Computed values

When FeCo<sub>6</sub> [#139] is calculated with r2SCAN, the unit-cell volume is 155.3 Å³, the number of formula units Z is 2 and the volume per atom is 11.09 Å³.
We ran r2SCAN on double perovskite Ba<sub>2</sub>TmNbO<sub>6</sub> and found that its unit-cell volume (40 atoms) is 592.8 Å³.
When Rh<sub>4</sub>CoPtAl<sub>6</sub> [#123] is calculated with PBEsol, the unit-cell volume is 156.5 Å³ and the number of atoms in the cell is 12.
When GaAlP<sub>2</sub> [#156] is calculated with PBE, the unit-cell volume is 83.46 Å³ and the number of formula units Z is 1.